Computed values

At the r²SCAN+rVV10 with HSE06 band edges level, tellurium incorporated on the antimony sublattice ($\mathrm{Te_{Sb}}$) in Sr$_{3}$AlSb$_{3}$ (Cmce) (16g site at (0.16, 0.21, 0.62), under growth conditions most favorable to the defect) (remark: further charges may be stable) shows a defect formation energy at mid-gap of 0.53 eV.
According to DFT-HSE06, a vacant indium site ($\mathrm{Va_{In}}$) in bixbyite In$_{2}$O$_{3}$ (Ia$\bar{3}$) (remark: v_In(+2) can rearrange into a lower defect; the host may rearrange around v_In(+2); shallow levels aren't counted) has a highest stable charge state of 2 e.
At the DFT-PBEsol level, Co$_{3}$PtCu (R3m) (under an applied pressure of 7.5 GPa) shows a V/N of 11 Å³/atom.
According to DFT-r2SCAN, Hf$_{2}$MnPd (Fm$\bar{3}$m) has an orbital-resolved DOS at E$_{F}$ for Hf 5d (eV⁻¹ per Hf atom) of 0.77, an orbital-resolved DOS at E$_{F}$ for Mn 3d (eV⁻¹ per Mn atom) of 0.98 and an orbital-resolved DOS at E$_{F}$ for Pd 4d (eV⁻¹ per Pd atom) of 0.59.